Computed values

hexagonal Rh4SnTe3 [P63/mmc] | DFT-r2SCAN | unit cell volume: 314.7 Å³ | number of formula units Z: 2
orthorhombic Co4RhNiAl6 [Imm2] | DFT-PBEsol | cell volume V (Z = 2): 280.7 Å³
Ru3IrGa4 [R-3m] | DFT-r2SCAN | cell volume V (hexagonal axes, 24 atoms): 325.9 Å³
orthorhombic InAlPAs [Pmm2] | SCAN | unit cell volume: 95.95 Å³ | number of formula units Z: 1